First-principles data

- Ti$_2$CN (R$\bar{3}$m, no. 166), element: Ti: PBEsol, harmonic Ti RMS thermal displacement per Cartesian direction at 298 K from PBEsol 0.053 angstrom